Computed values

r2SCAN+rVV10 gives Bi3NbO5 (P-1) a unit cell volume of 1261 Å³, a number of formula units Z of 8 and a volume per atom of 17.51 Å³.

PBE gives LiSbO2 (#7) a unit cell volume (Z = 4) of 281.6 Å³.